According to PBEsol, Sc2IrCuAl4 intermetallic in Pm, monoclinic has a unit cell volume of 132.1 Å³, a number of atoms in the cell of 8 and a volume per atom of 16.51 Å³.